Computed values

formula	space group	method	formation energy per atom [eV per atom]
monoclinic Au1 Br1 Cl2 K4	#10	r2SCAN+rVV10	-1.67